Mg(NH₃)₂Cl₂ in Imma, orthorhombic; r2SCAN+rVV10; energy separation ΔE to the next valence band: 0.35 eV
KNaP3 in Fmmm; r²SCAN; energy separation ΔE to the next valence band: 0.54 eV
NaTlCrO₄ in P2₁/m, monoclinic; r²SCAN; energy separation ΔE to the next valence band: 0.23 eV
Ba₂As₂S₅ in Pca2₁, orthorhombic; r2SCAN+rVV10; energy separation ΔE to the next valence band: 0.00 eV
SrGa₂Te₄ in I422, tetragonal; r2SCAN+rVV10; energy separation ΔE to the next valence band: 0.05 eV
K2PbHgO4 in P2/m; r²SCAN; energy separation ΔE to the next valence band: 0.35 eV
La₃Mo₄O₁₆F in P-1, triclinic; r²SCAN; energy separation ΔE to the next valence band: 0.00 eV
C₂H₁₂N₂O₇P₂ in P-1, triclinic; r2SCAN+rVV10; energy separation ΔE to the next valence band: 0.00 eV
CsTlO in C2/m, monoclinic; r2SCAN+rVV10; energy separation ΔE to the next valence band: 0.57 eV
(I₂)(AsF₆) in C2/m, monoclinic; r2SCAN+rVV10; energy separation ΔE to the next valence band: 0.61 eV
Cs₂MoC₂O₄S₅ in Pna2₁, orthorhombic; r²SCAN; energy separation ΔE to the next valence band: 0.00 eV
LiTl₂InF₆ in Fm-3m, cubic; r²SCAN; energy separation ΔE to the next valence band: 0.00 eV
OsSi₂ in Cmce, orthorhombic; r²SCAN; energy separation ΔE to the next valence band: 0.07 eV
Tl₂HfCl₆ in Fm-3m, cubic; r2SCAN+rVV10; energy separation ΔE to the next valence band: 0.00 eV
RbCdRhF6 in Imma; r²SCAN; energy separation ΔE to the next valence band: 0.00 eV
Cu₂MgF₈ in P2₁/c, monoclinic; r²SCAN; energy separation ΔE to the next valence band: 0.00 eV
BaAg₂HfS₄ in I222, orthorhombic; r2SCAN+rVV10; energy separation ΔE to the next valence band: 1.78 eV
Li₂InSbS₄ in P2/m, monoclinic; r²SCAN; energy separation ΔE to the next valence band: 1.28 eV
Sr₅Ge₂P₆ in Pbam, orthorhombic; r2SCAN+rVV10; energy separation ΔE to the next valence band: 0.00 eV
Ra₃Rh₂H₁₂ in P-3m1, trigonal; r²SCAN; energy separation ΔE to the next valence band: 0.00 eV
Zn₄OF₆ in P6₃mc, hexagonal; r²SCAN; energy separation ΔE to the next valence band: 0.00 eV
SrMg₃₀ZnO₃₂ in P4/mmm, tetragonal; r²SCAN; energy separation ΔE to the next valence band: 0.59 eV
Sr₂GaSbSe₅ in Cmc2₁, orthorhombic; r2SCAN+rVV10; energy separation ΔE to the next valence band: 0.28 eV
Cs₂TmLuS₄ in P-3m1, trigonal; r2SCAN+rVV10; energy separation ΔE to the next valence band: 0.00 eV
C₈H₆O₄ in P-1, triclinic; r2SCAN+rVV10; energy separation ΔE to the next valence band: 0.08 eV
Mg₂Al₂S₅ in P-3m1, trigonal; r2SCAN+rVV10; energy separation ΔE to the next valence band: 0.00 eV
Sn2As2Te5 in P-3m1; r2SCAN+rVV10; energy separation ΔE to the next valence band: 0.38 eV
C16H16N4OS in P-1; r2SCAN+rVV10; energy separation ΔE to the next valence band: 0.01 eV
NaTlBe₂F₆ in C2/c, monoclinic; r²SCAN; energy separation ΔE to the next valence band: 0.00 eV
PaTeClO6 in Imma; r²SCAN; energy separation ΔE to the next valence band: 0.09 eV
C₂H₆AlF₄N₅ in Fdd2, orthorhombic; r2SCAN+rVV10; energy separation ΔE to the next valence band: 0.00 eV
NaCaAlCl₆ in P312, trigonal; r2SCAN+rVV10; energy separation ΔE to the next valence band: 0.00 eV